WS2, doped with 10^20.6 cm⁻³ Nb, grown at 900 °C with anion share 0.8; r2SCAN; log10 of the holes per cm³ 20.60; acceptor level 0.110 eV; supersaturation -0.100 eV